Calculated properties

Formula  Space group  System  Functional  Remark  Result
Hf3IrCu2  P-3m1  -  r2SCAN  -  stiffness coefficient c11 246 GPa; stiffness coefficient c12 125 GPa; stiffness coefficient c13 114 GPa; stiffness coefficient c33 239 GPa; stiffness coefficient c44 48.4 GPa; stiffness coefficient c14 12.5 GPa
MgZnSi2P4  I-4  -  r2SCAN  -  vibrational frequency with the highest IR intensity 481 cm^-1; maximum IR mode intensity 1450 km/mol; total infrared intensity 3284 km/mol; highest polar LO phonon frequency 512 cm^-1
GaAl7O12  R-3  -  r2SCAN  -  direction-averaged coefficient of linear thermal expansion (CLTE) at 300 K 5.7 10⁻⁶/K; linear thermal expansivity α averaged over the range 300–1000 K 7.7 10⁻⁶/K; fully quasi-harmonic thermal expansion coefficient at 300 K 5.8 10⁻⁶/K; mean Gruneisen coefficient γ(300 K) 1.36; thermal pressure coefficient at 300 K 4.2 MPa/K; volumetric expansion from zero-point vibrations relative to the static lattice 0.92 % of volume
NbNi2Si2  I4/mmm  -  r2SCAN  -  volume per atom 13 Å³/atom
Ge6Se5Te  C2/m  pressure: 4 GPa  PBEsol  -  volume per atom 21 Å³/atom
Ba3Cu3Sc3InO12  I222  -  r²SCAN shifted to the HSE06 gap  -  absorption threshold for vertical transitions at α = 1 μm⁻¹ 3.88 eV; calculated offset of the absorption onset above the band gap 0.85 eV; absorption threshold for vertical transitions at α = 10 μm⁻¹ 3.96 eV; 589 nm absorption coefficient due to k-conserving transitions 0.00 per μm; ideal PCE at 0.5 μm absorber thickness (direct transitions only) 0.1 %
La6CSe3S2  C2/m  -  r²SCAN+rVV10  -  DOS(E_F) 0.40 per eV per atom
RhAsS  Pca21  (010) facet, film 17.3 angstroms in thickness  HISS  doubtful: it includes the strain energy of another functional's geometry  E_surf 1.7 J/m2
Ga2Al4O9  P-3c1  H interstitial  r²SCAN, against HSE06's band edges  -  donor energy level below the bottom of the conduction band 1.60 eV; acceptor level above the VBM 5.02 eV; deepest defect level measured from the nearest band edge 1.60 eV; formation energy of interstitial H⁺ with the Fermi level at the valence band maximum (H2 gas reference) -1.76 eV
Y2Au2Sn  P42/mnm  -  r2SCAN  -  bulk modulus B_0 86 GPa
C20H20Cl4CuN14  P-1  -  HSE06  -  maximum absolute site-projected moment within Cu spheres 0.67 Bohr magnetons
CaMg2(PO4)2  P-3  -  r2SCAN  -  Fröhlich coupling constant α for electrons 3.19; conduction-band polaron binding energy 186 meV; polaronic electron mass 1.0 m0; average LO phonon energy 56 meV
La2Ir4AuGe3  P-4m2  -  r2SCAN  -  ΔH_f -0.7 eV per atom
cementite-type triiron boride  -  -  r2SCAN  -  elongation of the crystal's equilibrium form 1.02; flatness of the equilibrium crystal habit 1.02; average surface energy of the equilibrium crystal shape 2.68 J/m2; 5 nm particle formation energy 0.046 eV per atom; sphericity of the Wulff shape 0.97
ordered Mg0.75Zn0.25O  Cmmm  holes  r²SCAN with spin–orbit coupling  -  largest ratio of power factor to scattering time at 300 K 58 ×10¹⁰ W/(m K² s); largest ratio of power factor to scattering time at 600 K 77 ×10¹⁰ W/(m K² s); largest ratio of power factor to scattering time at 900 K 84 ×10¹⁰ W/(m K² s)
MoFeRhPt  I-4m2  -  r2SCAN  -  resistivity–mean free path product along the worst axis 12.0 ×10⁻¹⁶ Ω m²; transport spin polarization P_t -14 %
CuAs10  P-1  -  r²SCAN+rVV10  -  volume per atom 24 Å³/atom
BiMg2ZrO6  R3  -  r2SCAN  -  F_vib(50 K) 62 meV atom⁻¹; F_vib(100 K) 61 meV atom⁻¹; F_vib(200 K) 53 meV atom⁻¹; F_vib(298 K) 37 meV atom⁻¹; F_vib(600 K) -48 meV atom⁻¹; F_vib(1000 K) -217 meV atom⁻¹
half-Heusler TiPtGe  F-43m  (110) plane strained biaxially by -3%  r2SCAN  -  density 10.31 g cm⁻³; average nearest-neighbor distance 2.520 Å; minimum first-shell coordination distance d_min of Ge 2.522 Å; maximum first-shell bond length around germanium 2.573 Å; strain perpendicular to the (110) plane 2.546 %
HfGa2  P6/mmm  -  HSE06  -  calculated VBM–CBM gap 0.0 eV
Ca5PtGa2  I4/mcm  -  r2SCAN  -  bare intraband plasma frequency ħω_p 2.49 eV; minimum principal-axis bare plasma energy ħω_p,min 2.14 eV; position of the lowest plasmon resonance 10.98 eV; −ε_1/ε_2 at 633 nm 0.36; percentage of solar radiation absorbed by an opaque slab 40 %; luminous transmittance of a 10 nm thick film 37 %
Au2PbP2  Cmcm  -  r2SCAN  -  bulk modulus B_0 92 GPa
monoclinic diarsenic triselenide  P21/c  Ge incorporated on the As sublattice, reduced coordinates (0.37, 0.2, 0.76), position 4e  r²SCAN+rVV10 with HSE06 band edges  -  emission linewidth at 300 K for electron capture by the 0 charge state 0.38 eV
TmPdAs  Pnma  Tm vacancy diffusion, path: the easiest  r²SCAN on a learned potential's paths  -  migration energy 1.83 eV
C14H12CuN4O4  C2/c  -  r²SCAN+rVV10  -  shear modulus of elasticity 9.9 GPa; elastic modulus 25.7 GPa; Poisson's ratio ν 0.30; density 1.77 g cm⁻³; bulk modulus −V(∂P/∂V) 18.0 GPa; universal anisotropy index A^U 7.5
DyMg4Cd3  R-3m  -  r2SCAN  -  ΔH_f -0.1 eV per atom
SrTaRh2  P4/mmm  -  r2SCAN  -  volume per atom 19 Å³/atom
BaPAs  P21/m  -  PBEsol  -  lowest q = 0 optical phonon frequency ν_opt (minus sign if imaginary) 62.19 cm^-1
FeSiP6  C2/m  -  r2SCAN  -  resistivity–mean free path product along the worst axis 571 ×10⁻¹⁶ Ω m²
TaW  Fd-3m  (111) facet, outermost layer Ta, subsurface W  r2SCAN  -  E_surf 3.4 J/m2
Ca2IrGa2  C2/m  -  r2SCAN  -  average QTAIM atomic volume of Ca 15.0 Å^3; average QTAIM atomic volume of Ir 29.5 Å^3; average QTAIM atomic volume of Ga 25.8 Å^3
Mg4Pt3Hg  P4/mmm  -  PET-OMat-S (machine-learned potential)  without LO-TO splitting  highest phonon wavenumber at q = 0 (without LO–TO splitting) 298 cm^-1